Simulation summary

## BiAl3Te6 (P-31c), (10-10) surface
DFT (r2SCAN) results
remark: may be polar
surface energy σ: 0.20 J/m^2

## Li2BeF4 (Cmcm), (130) surface
DFT (r2SCAN) results
surface energy σ: 0.41 J/m^2

## pyrite-type SiN$_{2}$, (001) surface plane, d$_{slab}$ = 4.4 Å
hybrid DFT (HSE06) results
surface energy σ: 2.31 J/m^2

## BaRhCd (Pnma), (101) surface
DFT (r2SCAN) results
surface energy σ: 0.54 J/m^2

## orthorhombic LiCaSb (Pnma), (210) surface plane
r2SCAN+rVV10 results
surface energy σ: 0.78 J/m^2

## cubic Cs (Fm$\bar{3}$m), (100) surface plane, terminated by a half layer of Cs over Cs
DFT (r2SCAN) results
surface energy σ: 0.10 J/m^2

## orthorhombic KInO$_{2}$ (Pna2$_{1}$), (110) surface plane
DFT (r2SCAN) results
surface energy σ: 0.74 J/m^2

## orthorhombic BaAu$_{2}$As$_{4}$ (Fddd), (012) surface plane
DFT (r2SCAN) results
surface energy σ: 0.54 J/m^2

## Ta4CN (C2/m), (010) surface, 4.6 Å film
DFT (PBEsol) results
surface energy σ: 3.38 J/m^2

## type-I clathrate Si (Pm$\bar{3}$n), (211) surface plane, terminated by a half layer of Si over a half layer of Si, a half layer of Si and Si
DFT (r2SCAN) results
surface energy σ: 1.18 J/m^2
experiment: Si (Fd-3m): surface energy = 1.24 J/m²

## B2 ScCo, (100) surface plane, terminated by a half layer of Co over Sc
DFT (r2SCAN) results
surface energy σ: 2.23 J/m^2

## hexagonal ScPo (P6$_{3}$/mmc), (10$\bar{1}$2) surface plane
DFT (PBEsol) results
surface energy σ: 0.68 J/m^2

## cubic ZrB$_{12}$ (Fm$\bar{3}$m), (210) surface plane
r2SCAN+rVV10 results
surface energy σ: 3.14 J/m^2

## monoclinic ZnAs$_{2}$Cl$_{2}$ (P2/m), (10$\bar{2}$) surface plane
r2SCAN+rVV10 results
surface energy σ: 0.43 J/m^2

## tetragonal Hf$_{2}$TiGe$_{2}$ (P4/mbm), (221) surface plane
DFT (r2SCAN) results
surface energy σ: 1.88 J/m^2

## orthorhombic TaPt$_{2}$ (Cmcm), (010) surface plane
DFT (r2SCAN) results
surface energy σ: 2.47 J/m^2